Calculated properties

| Compound | Symmetry | Method | R2SCAN gap without the coupling [eV] |
|---|---|---|---|
| Br2 La2 Si1 | No. 164 | r2SCAN | 0.49 |
| Cs3 K1 O5 Sb2 | No. 8 | r2SCAN | 2.79 |